First-principles data

Crystal & Space group & Case & Theory & Remark & Result \\
\hline
MgBi2 & C2/m, no. 12 & - & r2SCAN+rVV10 & - & worst-axis ρ0λ 42.4 ×10⁻¹⁶ Ω m² \\
Ni3Se4O10Cl2 & C2/m, no. 12 & temp. 300 K & r2SCAN+U & - & intragrain lattice thermal conductivity along b for a grain size of 100 nm 1.2 W m⁻¹ K⁻¹; intragrain lattice thermal conductivity along c for a grain size of 100 nm 1.1 W m⁻¹ K⁻¹ \\
yttrium sulfate & R-3c, no. 167 & free holes & HSE06 + spin-orbit coupling & The holes are so heavy that they may hop rather than move in bands, which the calculation assumes & Seebeck coefficient S at T = 900 K and doping concentration 1e+18 cm⁻³ 860 uV/K; Seebeck coefficient S at T = 900 K and doping concentration 1e+19 cm⁻³ 661 uV/K; Seebeck coefficient S at T = 900 K and doping concentration 1e+20 cm⁻³ 463 uV/K; Seebeck coefficient S at T = 900 K and doping concentration 1e+21 cm⁻³ 266 uV/K \\
V5Ru & Cmmm, no. 65 & -1.5% (100) biaxial strain & DFT (PBEsol) & without LO-TO splitting & top zone-centre optical mode 321 cm^-1 \\